Calculations on Co2Ni2GeSi [P4mm] with r²SCAN (remark: doubtful) yield a cell volume of 69.38 Å³ and a number of formula units Z of 1.

Calculations on Au2HgSiSSe3 [Cm] with r²SCAN (remark: doubtful: it relaxed to a cell whose proportions differ from the given one's by over 8%) yield a cell volume V of 406.1 Å³ and a number of formula units Z of 2.